First-principles data

DFT (r2SCAN) predicts that Hf2Mn4Ga3C3 (hafnium manganese gallium carbide) (Cmcm, no. 63) has a total spin moment of 0.00 μB/formula unit.